Computed values

DFT-r2SCAN predicts that beta-Cs2SO4 has a gravimetric heat capacity at constant volume (298 K) of 0.353 J/(g K).
DFT-r2SCAN predicts that NbAlMo6 (P4/mmm) (+1.5% biaxial strain in the (001) plane) has an average volume per atom of 16 Å³ per atom.
DFT-HSE06 gives the Cr_{Zn} defect in As4 Ga2 Si1 Zn1 (I-42m) a (0/+1) thermodynamic transition level above the valence band edge of 0.14 eV, a (0/+1) thermodynamic transition level below the conduction band edge of 1.54 eV, a (-1/0) thermodynamic transition level above the valence band edge of 1.19 eV and a (-1/0) thermodynamic transition level below the conduction band edge of 0.49 eV.
rev-vdW-DF2 gives Ba1 S1 Se1 (Cmcm) a heat of formation of -1.5 eV per atom.